DFT results

zinc-blende GaP (F-43m), Cd on Ga's site next to Zn on Ga's site
functional: r²SCAN
lowest energy found at a separation of 5.45 Å relative to the nearest-neighbor pair (charge state -2): -0.12 eV

alpha-SnO (P4/nmm), Na on Sn's site next to a vacancy of O
functional: r²SCAN
lowest energy found at a separation of 4.24 Å relative to the nearest-neighbor pair (charge state +1): 0.25 eV
lowest energy found at a separation of 4.41 Å relative to the nearest-neighbor pair (charge state +1): -0.03 eV

magnesium monoxide (MgO), lithium–scandium complex (Li_{Mg}–Sc_{Mg})
functional: r²SCAN
lowest energy found at a separation of 4.21 Å relative to the nearest-neighbor pair (charge state 0): 0.12 eV

wurtzite GaN (P63mc), Si on Ga's site next to Si on Ga's site
functional: r²SCAN
lowest energy found at a separation of 4.5 Å relative to the nearest-neighbor pair (charge state +2): -0.30 eV